Calculated properties

With HSE06, we obtain for NASICON-type MnTi4(PO4)6 a calculated Eg^dir of 4.15 eV. Calculations on tetragonal Mg2GeO4 (space group P4122, no. 91) with r²SCANh yield a calculated Eg^dir of 5.61 eV, a calculated band gap with SOC of 5.60 eV, a D_calc of 4.31 g/cm^3 and a decomposition energy (negative if stable) of 30 meV per atom. When Mg2GeO4 (olivine, Pnma) is measured, the density is 4.029 g/cm³ (single crystal, 298 K). When Mg2GeO4 (spinel, Fd-3m) is measured, the optical gap is 5.1 eV (film, spectroscopic ellipsometry). Calculations on CaRuO5 (space group Cc) with r2SCAN yield a calculated Eg^dir of 0.63 eV. With HSE06, we obtain for tetragonal MgTe (space group P42/mnm, no. 136) a calculated Eg^dir of 3.32 eV, a calculated band gap with SOC of 3.08 eV and a calculated minimum direct band gap with spin-orbit coupling of 3.08 eV. As measured, MgTe (phase not stated) has a band gap of 3.49 eV. As measured, MgTe (zincblende, F-43m) has a band gap of 3.4 eV (direct, low temperature). With HSE06, we obtain for monoclinic Pb2Mo(PO4)(P2O7) (space group P21/c, no. 14) a calculated Eg^dir of 4.00 eV. Calculations on RbK2CrF6 (space group P21/c) with HSE06 yield a calculated Eg^dir of 6.02 eV. Calculations on CsNaPtF6 (space group P312) with r2SCAN yield a calculated Eg^dir of 3.42 eV and a calculated band gap with SOC of 3.08 eV. Calculations on orthorhombic LaTaO4 with r2SCAN yield a calculated Eg^dir of 3.96 eV. With r²SCAN+rVV10, we obtain for orthorhombic InF (space group Pbcm, no. 57) a calculated Eg^dir of 1.09 eV. With HSE06, we obtain for hexagonal Na5CuAs2 (space group P63/mmc, no. 194) a calculated Eg^dir of 0.93 eV and a calculated band gap with SOC of 0.85 eV. Calculations on HfGe4O10 (space group Pnnm) with HSE06 yield a calculated Eg^dir of 4.92 eV. Calculations on trigonal WMo2S6 (space group P3m1, no. 156) with HSE06 yield a calculated Eg^dir of 1.92 eV, a calculated band gap with SOC of 1.44 eV and a calculated minimum direct band gap with spin-orbit coupling of 1.65 eV. Calculations on RbNiPdF6 (space group C2) with HSE06 yield a calculated Eg^dir of 2.85 eV. With HSE06, we obtain for monoclinic RbSbO2 (space group C2/c, no. 15) a calculated Eg^dir of 3.23 eV, a calculated band gap with SOC of 3.21 eV and a calculated minimum direct band gap with spin-orbit coupling of 3.23 eV. Calculations on orthorhombic AgGaTeS (space group I212121, no. 24) with HSE06 yield a calculated Eg^dir of 1.62 eV, a calculated band gap with SOC of 1.51 eV and a calculated minimum direct band gap with spin-orbit coupling of 1.51 eV. With r2SCAN, we obtain for Ag2BiGaS4 (space group Pmn21) a calculated Eg^dir of 1.55 eV and a calculated band gap with SOC of 1.17 eV. With HSE06, we obtain for triclinic Hg2(H4TeO6)(H6TeO6)·2H2O (space group P-1, no. 2) a calculated Eg^dir of 4.33 eV, a calculated band gap with SOC of 4.28 eV and a calculated minimum direct band gap with spin-orbit coupling of 4.34 eV. With HSE06, we obtain for PtP2O6 (space group Pmna) a calculated Eg^dir of 4.52 eV, a calculated band gap with SOC of 4.21 eV and a calculated minimum direct band gap with spin-orbit coupling of 4.30 eV. With HSE06+D3, we obtain for ZnInGaSnP4 (space group I-4) a calculated Eg^dir of 2.04 eV, a calculated band gap with SOC of 2.00 eV, a D_calc of 4.65 g/cm^3 and a decomposition energy (negative if stable) of 7 meV per atom. Calculations on monoclinic KNH2 (space group P21/m, no. 11) with HSE06 yield a calculated Eg^dir of 3.68 eV and a calculated band gap with SOC of 3.68 eV. Calculations on monoclinic La2B8O15 (space group P2/c, no. 13) with HSE06 yield a calculated Eg^dir of 7.12 eV. Calculations on monoclinic CsNH2SO3 (space group P21/c, no. 14) with HSE06 yield a calculated Eg^dir of 7.05 eV and a calculated band gap with SOC of 7.03 eV. Calculations on Sr2MgGe2O7 melilite with HSE06 yield a calculated Eg^dir of 5.60 eV, a calculated band gap with SOC of 5.50 eV, a D_calc of 4.24 g/cm^3 and a decomposition energy (negative if stable) of -18 meV per atom. Calculations on cubic Rb2ZnMnF6 (space group Fm-3m, no. 225) with HSE06 yield a calculated Eg^dir of 4.89 eV.